First-principles data

- Li2CdZnF6 [R3]: SevenNet-l3i5 (machine-learned potential) cell volume (hexagonal axes) 353.5 Å³, number of formula units Z 3, volume per atom 11.78 Å³
- indium(II) chloride (InCl2) [Pnna]: PET-OMat-S (machine-learned potential) cell volume 823.0 Å³, number of formula units Z 8
- Nb3SiN [Cmcm]: MACE-MPA-0 (machine-learned potential) cell volume 280.8 Å³, number of atoms in the cell 20
- InGaAlP3 [Cc]: LDA cell volume (Z = 4) 513.1 Å³, volume per atom 21.38 Å³
- rock-salt lithium chloride: r2SCAN cell volume 133.4 Å³, number of formula units Z 4, volume per atom 16.67 Å³
- AgCdInS3 [C222_1]: HSE06+D3 cell volume (Z = 4) 575.3 Å³
- In4PAsSb2 [Fmm2]: SevenNet-0 (machine-learned potential) cell volume (32 atoms) 1028 Å³
- Sc2InGaN4 [P2/m]: SevenNet-l3i5 (machine-learned potential) cell volume (8 atoms) 92.38 Å³, volume per atom 11.55 Å³